1. Tl<sub>2</sub>GeBr<sub>4</sub> (C2/m): r2SCAN+rVV10 average electron effective mass 0.30 mₑ
2. chalcopyrite copper gallium sulfide (I-42d): r2SCAN+D4 B<sub>0</sub> 89 GPa [experiment: bulk modulus 96 GPa (chalcopyrite)]
3. BaLa<sub>2</sub>TiN<sub>4</sub> (Cmcm), holes: HSE06+SOC max. power factor/τ (T = 300 K) 12 ×10¹⁰ W/(m K² s), max. power factor/τ (T = 600 K) 20 ×10¹⁰ W/(m K² s), max. power factor/τ (T = 900 K) 27 ×10¹⁰ W/(m K² s)
4. CaZnZr2N4 (Cmcm), at 300 K: r2SCAN meta-GGA lattice thermal conductivity along the a axis within a single 100 nm grain 3.5 W/mK, intragranular κ<sub>lat</sub> along the b axis (grain size 100 nm) 2.0 W/mK, c-axis lattice thermal conductivity of a single 100 nm grain 2.0 W/mK
5. Y2CoCu (Amm2): r2SCAN meta-GGA μ_Co 1.39 Bohr magnetons
6. BaSrGeS<sub>4</sub> (P2<sub>1</sub>/m), vacant Ge site (Va<sub>Ge</sub>): r2SCAN+rVV10 with HSE06 band edges (remark: By its imaginary polar vibration the perfect crystal would distort at 0 K, and these numbers are for the undistorted form) zero-phonon energy for hole capture at a centre of charge -4 2.05 eV, Franck–Condon shift for hole capture at charge -4 0.67 eV, ⟨ħω⟩ (h⁺ capture, initial q = -4) 17 meV, Huang–Rhys factor (lower bound) for hole capture in the -4 charge state 38.8, classical barrier ΔE<sub>b</sub> for non-radiative hole capture in the -4 charge state 0.70 eV, peak photon energy emitted if hole capture by the -4 charge state is radiative 1.37 eV
7. AgInGeTeS<sub>3</sub> (P1): PET-OMat-S (machine-learned potential) shear sound speed (polycrystalline) 1.716 km/s, elastic-constant Debye temperature T<sub>D</sub> 188.0 K
8. beta-cristobalite-type GeO2 (I-42d): HSE06 hybrid DFT theoretical minimum direct band gap 6.00 eV, theoretical SOC-corrected band gap 5.81 eV, density ρ 3.50 g/cm³, decomposition energy (negative if stable) 10 meV atom⁻¹ [experiment: GeO2 (rutile, P42/mnm): band gap 4.68 eV, optical gap 5.35 eV (direct-allowed transition), density 6.286 g/cm³ (293 K, X-ray)]
9. CuTi<sub>2</sub>Sb<sub>2</sub>P (Cm): PBEsol+DMFT maximum PM-phase persistent d-shell moment 0.208 Bohr magnetons, largest unscreened (instantaneous) d-shell local moment 1.657 Bohr magnetons, mass enhancement factor 1.154
10. NiGaSn (F-43m): PBEsol+SOC ρ(300 K) 8 micro-ohm cm
11. Cu<sub>3</sub>PSe<sub>4</sub> (copper selenophosphate) (Pmn2<sub>1</sub>), substitutional Zn on the Cu site (Zn<sub>Cu</sub>), 2a position (0, 0.15, 0), optimal growth conditions for forming this defect: r2SCAN with HSE06 band edges formation energy with the Fermi level at midgap 0.88 eV
12. V<sub>4</sub>Si<sub>2</sub>CN (P-3m1): r2SCAN meta-GGA real dielectric function ε<sub>1</sub>(633 nm) -1.6, ε<sub>2</sub> at 633 nm 19
13. NaMnBi (P4/nmm): DFT (PBEsol) density ρ 5.973 g/cm³, mean nearest-neighbour distance 2.913 angstrom, a-axis length 4.670 angstrom, unit-cell parameter c 7.313 angstrom, average nearest-neighbor distance at the 10-coordinate Na site 3.318 angstrom [experiment: a = 4.571, c = 7.743 Å (neutron powder diffraction)]
14. Tm2Ti2O7 (Fd-3m), Tm vacancy: r2SCAN with HSE06 band edges (remark: further charges may be stable; 4f levels left out) (2+/3+) triple donor level above the valence band 0.87 eV, (2+/3+) triple donor level below the conduction band 3.54 eV, (3−/2+) transition level above the valence band 0.96 eV, (3−/2+) transition level below the conduction band 3.45 eV
15. Mg<sub>2</sub>Rh<sub>3</sub>Sb<sub>2</sub>(0001) surface (R3m), Mg-terminated, with Rh and Sb beneath: r2SCAN meta-GGA work function 3.5 eV
16. tetragonal ZnSnAs<sub>2</sub>(110) with a cubic Pd<sub>3</sub>Sn(110) overlayer: r2SCAN+rVV10 minimum atom–atom distance between film and substrate 2.41 angstrom, dipole potential step across the interface -0.47 eV
17. Fr<sub>4</sub>TlBr<sub>5</sub> (I4): HSE06 hybrid DFT theoretical band-gap energy 4.7 eV
18. HgCd3Se4 (Pmn21), Cd vacancy, site 4b at 0.25 0.67 0.0, in the growth that favours it most: r2SCAN+rVV10 with HSE06 band edges formation energy with the Fermi level at midgap 1.65 eV
19. ordered Mg<sub>0.75</sub>Hg<sub>0.25</sub>Se (Pmn2<sub>1</sub>), Mg self-interstitial (Mg<sub>i</sub>): r2SCAN+rVV10 with HSE06 band edges (remark: further charges may be stable) unpaired electron number in the q = +2 state 0.00, unpaired electron number in the q = +1 state 1, unpaired electron number in the q = 0 state 0.00
20. ordered K<sub>0.5</sub>Na<sub>0.5</sub>B<sub>6</sub>H<sub>6</sub> (P1): r2SCAN meta-GGA average electron effective mass 0.56 mₑ
21. Cu<sub>2</sub>HfTe<sub>3</sub> (C2/m): r2SCAN meta-GGA Cu a-axis RMS displacement at 298 K 0.120 angstrom, b-axis RMS displacement of Cu at 298 K 0.121 angstrom, rms displacement of Cu along c at 298 K 0.112 angstrom, Hf a-axis RMS displacement at 298 K 0.089 angstrom, b-axis RMS displacement of Hf at 298 K 0.091 angstrom, rms displacement of Hf along c at 298 K 0.090 angstrom
22. CoS<sub>2</sub>Cl<sub>2</sub> (C2/m): r2SCAN+rVV10 V/N 20 Å³ per atom
23. Sc2Ni6Si (C2/m): r2SCAN meta-GGA absorption cross section per unit volume of a small sphere in water from 400 to 700 nm 16 μm²/μm³, absorption cross section per unit volume of a small sphere in water from 700 to 1350 nm 4.2 μm²/μm³
24. Co<sub>2</sub>CrGe (P4/mmm): r2SCAN+SOC Co orbital magnetic moment (spin quantization axis along a) 0.019 Bohr magnetons
25. C<sub>2</sub>H<sub>5</sub>CuO<sub>4</sub>P (P2<sub>1</sub>/c): r2SCAN+rVV10 m<sub>e</sub>* along c 42 mₑ
26. TaRh6Sn (P4/mmm), 119Sn Mössbauer spectrum: r2SCAN meta-GGA δ(Sn) relative to CaSnO<sub>3</sub> or SnO<sub>2</sub> 1.51 mm/s, quadrupolar splitting for Sn -0.24 mm/s, Sn-site V<sub>zz</sub> 2.88 ×10²¹ V/m², (V<sub>xx</sub> − V<sub>yy</sub>)/V<sub>zz</sub> at the Sn site 0.00
27. amorphous Ge19Se47S22Te12: r2SCAN+rVV10 (remark: a learned potential made the glass) isochoric specific heat capacity from harmonic phonons at 500 K 0.331 J g⁻¹ K⁻¹, isochoric specific heat capacity from harmonic phonons at 600 K 0.334 J g⁻¹ K⁻¹
28. Ce<sub>2</sub>PdGa<sub>10</sub> (I4/mmm): r2SCAN meta-GGA V/N 19 Å³ per atom
29. BaGeS<sub>3</sub> (C2/m): r2SCAN+rVV10 shifted to the HSE06 gap n(589 nm) at 32° from c 2.26, real part of the refractive index at 589 nm with the electric field 33° off the a axis 2.42, refractive index n along [010] at λ = 589 nm 2.42
30. C<sub>5</sub>H<sub>8</sub>AgBrN<sub>2</sub> (C2/c): r2SCAN+rVV10 first-neighbor distance r(C–H) 1.08 angstrom, first-neighbor distance r(C–N) 1.32 angstrom, first-neighbor distance r(Ag–N) 2.25 angstrom, first-neighbor distance r(Ag–Br) 2.75 angstrom
31. CuFeF<sub>5</sub> (P-1): r2SCAN+U elastic tensor component C<sub>44</sub> 62.3 GPa, elastic tensor component C<sub>55</sub> 35.3 GPa, elastic tensor component C<sub>66</sub> 27.8 GPa, elastic tensor component C<sub>14</sub> 15.7 GPa, elastic tensor component C<sub>15</sub> -17.8 GPa, elastic tensor component C<sub>16</sub> -10.8 GPa
32. C (carbon) (C2/m), -1% [100] uniaxial strain: DFT-LDA theoretical min. direct gap 4.496 eV [experiment: unstrained C (diamond, Fd-3m): smallest direct gap 7.3 eV (298 K)]